First-principles data

Task: estimate the r²SCAN result for sodium yttrium pyrophosphate (NaYP2O7) (No. 4).
Answer: field gradient Vzz (Na) -0.46 ×10²¹ V/m², field gradient's asymmetry (Na) 0.84, quadrupole coupling size (Na) 1.15 MHz, highest NQR line (Na) 0.639 MHz, field gradient Vzz (Y) -5.37 ×10²¹ V/m² and field gradient's asymmetry (Y) 0.82

Task: estimate the r2SCAN+rVV10 result for Sr2LaO3 (No. 12).
Answer: least plasma energy over polarisations 1.45 eV, ratio of the second-greatest to the greatest of the three principal plasma energies 0.63, share of sunlight that a flat surface absorbs 57 %, transmittance of daylight through a film 10 nm thick 91 %, plasmonic quality −ε1/ε2 at 633 nm 1.15 and reflectance at 633 nm 53 %

Task: estimate the r²SCAN result for boron carbide (B4C) (No. 1).
Answer: hydrostatic bulk modulus 222 GPa
When B4C (R-3m) is measured, the bulk modulus is 234.9 GPa (ceramic, 298 K, ultrasonic).

Q: What does GGA-PBEsol give for TiMn2Fe5 (No. 139) (remark: doubtful)?
A: The lattice constant a is 3.469 Å, the lattice constant c is 14.54 Å, the density is 8.295 g/cm³, the mean distance to the nearest neighbour is 2.410 Å, the shortest distance from Ti to its first shell of neighbours is 2.453 Å and the longest distance from Ti to its first shell of neighbours is 2.607 Å.